Simulation summary

| compound | symmetry | system | functional | remark | result |
|---|---|---|---|---|---|
| cubic Ti₂C(111) slab | - | terminated by half a layer of C over 4 Ti | r²SCAN | - | outer atoms move out from slab middle (C) -0.20 Å |
| AlTi₃N₂ MAX phase | - | - | r²SCAN | - | absorption of a small sphere in water (400 to 700 nm) 17 μm²/μm³; absorption of a small sphere in water (700 to 1350 nm) 3.5 μm²/μm³ |
| Cr₂TiTe₄ | C2/m | - | r2SCAN+rVV10 | - | magnetisation 0.53 T; spin polarisation at Fermi level 100 % |
| C₁₄H₁₉NO | P2₁ | - | r2SCAN+rVV10 | - | theoretical band gap 3.97 eV |
| Tl₂NiNp₃O₁₂ | C2/m | - | r²SCAN | - | electron mass (along b) 24 m_e |
| Bi₂GeSe₄ | R3̄m | - | HSE06 with spin–orbit coupling | - | electron mass in the lightest direction 0.12 m_e; electron mass in the heaviest direction 0.54 m_e; electron density of states mass 0.17 m_e; effective density of conduction states at 300 K 1.7e+18 per cm³; hole mass 0.24 m_e; hole mass in the lightest direction 0.18 m_e |
| La₃CuN | P4/mbm | - | r2SCAN+rVV10 | - | interband ε2 (3 eV) 8.0; interband ε2 (5 eV) 6.0 |
| BeNa₂SiSe₄ | I4̄ | - | r2SCAN+D4 | doubtful: it includes the strain energy of another functional's geometry | formation energy -0.97 eV per atom |
| Bi₄SeS₂ | R3̄m | - | r2SCAN+rVV10 | - | density 7.97 g/cm³; energy above competing phases 42 meV/atom; cohesive energy 3.00 eV/atom; states at Fermi level 0.11 per eV per atom |
| HfTi₂SbN₂(101̄0) slab | P6₃/mmc | - | GGA-PBEsol | - | surface energy 1.45 J/m² |
| LaYW₂C₃ | Cm | - | r²SCAN | - | interband ε2 (0.5 eV) 48; interband ε2 (0.75 eV) 37; interband ε2 (1 eV) 33; interband ε2 (1.25 eV) 30; interband ε2 (1.5 eV) 22; interband ε2 (2 eV) 13 |
| La₂Pd₂SnAs | P6̄m2 | - | PET-OMAD-S (machine-learned potential) | - | formation energy -1.07 eV per atom |
| AuAg₄Al | Cmmm | neutral Ag vacancy defect (v_Ag) (site 1 of 2), 36-atom cell | r²SCAN | - | mean outward shift of the defect site's first shell of neighbours -0.057 Å; largest shift of a host atom 0.146 Å |
| Pb4CdTe5 | P-6m2 | - | GGA-PBEsol | - | formation energy -0.22 eV per atom |
| Ti₃VC₂P₂ | P3m1 | - | r²SCAN | - | shear modulus 139 GPa; Young's modulus 341 GPa; Poisson ratio 0.22; density 4.79 g/cm³; hydrostatic bulk modulus 203 GPa; universal anisotropy index 0.39 |
| scheelite-type LaAsO₄ | - | O vacancy defect (v_O), in the growth that favours it most | r2SCAN with HSE06 band edges | further charges may be stable | formation energy with Fermi level at valence band top (charge +2) -4.25 eV; formation energy with Fermi level at valence band top (charge +1) -1.30 eV; formation energy with Fermi level at valence band top (charge 0) 0.67 eV |
| MgFe₂RuC | P4/mmm | - | r²SCAN | - | field gradient Vzz (Ru) -9.98 ×10²¹ V/m²; field gradient's asymmetry (Ru) 0.29; quadrupole coupling size (Ru) 111 MHz; highest NQR line (Ru) 32.8 MHz; field gradient Vzz (C) -0.30 ×10²¹ V/m²; field gradient's asymmetry (C) 0.31 |
| CsAuF₆ | R3̄ | holes | HSE06 with spin–orbit coupling | The holes are so heavy that they may hop rather than move in bands, which the calculation assumes | Seebeck coefficient at 900 K (doping 1e+18 per cm³) 832 μV/K; Seebeck coefficient at 900 K (doping 1e+19 per cm³) 634 μV/K; Seebeck coefficient at 900 K (doping 1e+20 per cm³) 435 μV/K; Seebeck coefficient at 900 K (doping 1e+21 per cm³) 234 μV/K |
| KMo₂O₆F | C2/c | - | HSE | - | theoretical band gap 4.21 eV |
| YNb2Ru2 | I4/mmm | - | r²SCAN | metallic, and in good metals electrons carry most of the heat | bulk over shear modulus 3.81; longitudinal sound speed 5.19 km/s; transverse sound speed 2.29 km/s; mean sound speed 2.58 km/s; Debye temperature 283 K; minimum lattice thermal conductivity 0.74 W/(m K) |
| Zr₅PtSb₃ | P6₃/mcm | - | r²SCAN | - | absorption of a small sphere in water (400 to 700 nm) 15 μm²/μm³; absorption of a small sphere in water (700 to 1350 nm) 4.8 μm²/μm³ |
| Mg₄RhPtSi₂ | P6̄m2 | - | r²SCAN | - | bulk modulus 105 GPa |
| CuHf₂F₁₁ | C2/c | - | r²SCAN | - | sizes of spin moments (with spin-orbit coupling, Cu) 1.26 μB; net spin moment (with spin-orbit coupling) 2.00 μB per formula unit |
| (N₂H₆)Br₂·2H₂O | P2₁/c | - | r2SCAN+rVV10 | - | quadrupole coupling size (O) 7.44 MHz; highest NQR line (O) 2.01 MHz; field gradient Vzz (Br) -2.67 ×10²¹ V/m²; field gradient's asymmetry (Br) 0.44; quadrupole coupling size (Br) 19.9 MHz; highest NQR line (Br) 10.3 MHz |
| CrCoAs₂ | P3̄m1 | - | r²SCAN | - | quadrupole coupling size (Co) 17.3 MHz; highest NQR line (Co) 3.70 MHz; field gradient Vzz (As) 4.66 ×10²¹ V/m²; field gradient's asymmetry (As) 0.01; quadrupole coupling size (As) 35.1 MHz; highest NQR line (As) 17.5 MHz |
| amorphous B49H28C23 at 1.775 g/cm³ | - | - | r2SCAN with HSE06's shift | a learned potential made the glass; this method failed a lab check: refractive index | refractive index at 633 nm 2.712 |
| SrAg₂ZnIn | Imm2 | - | r²SCAN | - | volume 23.4 Å³ per atom |
| Sn₆SiO₈(101̄0) slab | P6₃mc | terminated by Sn over O | r²SCAN | - | outer atoms move out from slab middle (Sn) -0.15 Å |
| LiTa₅Ru₆(100) slab | Immm | - | r²SCAN | - | surface energy 2.45 J/m² |
| PdCu₅Al₂ | Pbam | - | r²SCAN | - | states at the Fermi level per eV per atom of its element (Pd 4d) 0.26; states at the Fermi level per eV per atom of its element (Cu 3d) 0.11; states at the Fermi level per eV per atom of its element (Al 3p) 0.55 |
| TaNiB₂ | Pnma | electrons | HSE06 with spin–orbit coupling | - | Seebeck coefficient at 600 K (doping 1e+18 per cm³) 8 μV/K; Seebeck coefficient at 600 K (doping 1e+19 per cm³) 8 μV/K; Seebeck coefficient at 600 K (doping 1e+20 per cm³) 8 μV/K; Seebeck coefficient at 600 K (doping 1e+21 per cm³) 5 μV/K |
| Ti₂CTe₂ | P3̄m1 | - | r2SCAN+rVV10 | - | nearest neighbours (Ti–C) 2.20 Å; nearest neighbours (Ti–Te) 2.81 Å |